| formula | symmetry | case | method | remark | activation barrier Ea for dissociative adsorption of H₂(g) calculated with the r2SCAN functional [eV] | transition-state (TS) energy for H₂ splitting at the r2SCAN level [eV] | DFT-r2SCAN energy of side-by-side H₂ dissociation products [eV] |
|---|---|---|---|---|---|---|---|
| CuIn3Sb2Te2 | P-4m2 | (114) surface | r2SCAN meta-GGA | on (114), nearest to In and Te | 1.19 | 1.19 | 0.70 |